With PET-OMat-S (machine-learned potential), we obtain for Ag₇CuAu (space group No. 8) a unit cell volume of 309.9 Å³, a number of atoms in the cell of 18 and a volume per atom of 17.22 Å³.

With TM, we obtain for La₂YSnN (space group No. 123) a unit cell volume of 123.8 Å³ and a number of formula units Z of 1.